[r2SCAN shifted to the HSE06 gap] CaTi4N6 (Cmcm): calculated E_onset − Eg = 0.42 eV, photon energy hν at the 10 per micron onset of direct absorption = 1.68 eV, direct contribution to the absorption coefficient at 589 nm = 14 per μm, ideal solar cell efficiency η (thickness L = 0.5 μm, direct absorption) = 21.0 %
[r2SCAN meta-GGA] stannite-type CuZn2InSe4 (remark: signs depend on the cell's orientation): r63^el = -1.65 pm/V, r41^el = -1.71 pm/V